DFT results

Q: What does DFT (r2SCAN) give for the strontium iridium oxide SrIrO<sub>3</sub> (space group C2/c)?
A: The net moment per formula unit is 0.00 μB.

Q: What does r²SCAN+U give for the barium nickel technetium oxide Ba<sub>2</sub>NiTcO<sub>6</sub> (space group R-3m)?
A: The net magnetic moment is 3.0 μB per formula unit.

Task: estimate the BEEF-vdW result for CoNi<sub>2</sub>Pd intermetallic (space group P4/mmm).
Answer: net moment per formula unit 3.34 μB

Q: What does DFT (r2SCAN) give for trigonal dititanium carbide (space group R-3m)?
A: The total magnetic moment per formula unit is 0.00 μB.